Simulation summary

Q: What does r2SCAN+rVV10 give for tetragonal RbReO2F4 (P-421m, No. 113)?
A: The electron effective mass m* is 39.00 m0.